First-principles data

Ba2N8Si5 (space group #31) by HSE06 hybrid DFT → calculated E_g^dir 4.13 eV; vs observed: optical gap 4.0 eV (reflection spectrum)
Ba2F2Se2Zn (space group #115) by r2SCANh → calculated E_g^dir 2.89 eV, ρ 5.44 g/cc, decomposition energy ΔE_d (compound minus competing phases) 22 meV/atom
Cl24K10Pd5 (space group #123) by HSEsol → calculated E_g^dir 1.71 eV, ρ 2.72 g/cc, decomposition energy ΔE_d (compound minus competing phases) 14 meV/atom
ordered Cs0.5Rb0.5Sn (space group #15) by HSE06 hybrid DFT → calculated E_g^dir 1.42 eV
BeLi6O4 (space group #137) by HSE06 hybrid DFT → calculated E_g^dir 7.15 eV
B2BaO6V (space group #148) by r2SCAN meta-GGA → calculated E_g^dir 0.73 eV
Ni3O12Sb2Sr2 (space group #149) by r2SCAN meta-GGA → calculated E_g^dir 0.13 eV
CsLu(CO3)2 (space group P-4m2) by HSE06 hybrid DFT → calculated E_g^dir 6.91 eV, ρ 3.96 g/cc, decomposition energy ΔE_d (compound minus competing phases) 28 meV/atom